compound; space group; theory; result
ytterbium hexaboride (YbB₆); Pm3̄m, No. 221; r2SCAN-L; "cell volume V 69.44 Å³; number of atoms in the cell 7"
barium dioxide (BaO₂); Cmcm, No. 63; PBEsol; "unit-cell volume 239.1 Å³; number of formula units Z 4"
K₂AgVS₄; Fddd, No. 70; AM05; "volume of the unit cell 1692 Å³; number of formula units Z 8"
RbSiHSe; C2/m, No. 12; r2SCAN+rVV10; "unit cell volume 381.6 Å³; number of atoms in the cell 16"